* AgAuIn2O4 (P-6m2), interstitial O: r2SCAN with HSE06 band edges (remark: further charges may be stable) unpaired electrons (charge 0) 0.00, unpaired electrons (charge -1) 1
* Cu6SnWSe8 (F-43m), antisite Cu on the Sn sublattice (Cu_Sn): r2SCAN with HSE06 band edges unpaired electrons (charge -1) 2